DFT results

| formula | symmetry | case | theory | remark | only stable charge [e] |
|---|---|---|---|---|---|
| zinc-blende gallium(III) arsenide | F4̄3m | S_{As}-As_{Ga} associate | hybrid DFT (HSE06) | shallow levels aren't counted | 1 |
| zinc-blende carborundum | - | V_{C}-B_{Si} associate | hybrid DFT (HSE06) | shallow levels aren't counted | 1 |